First-principles data

Task: estimate the r2SCAN+rVV10 shifted to the HSE06 gap result for orthorhombic TlAuUS3 (space group Cmcm).
Answer: calculated onset above band gap 0.08 eV, onset of direct absorption at 10 per μm 2.67 eV, direct absorption at 589 nm 1.1 per μm and efficiency of an ideal solar cell 0.5 μm thick by direct absorption 26.4 %